DFT results

Ge1 K1 Np1 O5 (space group C2/c, No. 15)
functional: r²SCAN+U
absolute value of the spin moment μ_S at the Np site (SOC included): 1.70 μ_B

C4H6O6 (space group P21, No. 4)
functional: r²SCAN+rVV10 shifted to the HSE06 gap
n (E ∥ b, λ = 589 nm): 1.57
refractive index n_a at 589 nm: 1.61
refractive index at 589 nm normal to the ab plane: 1.65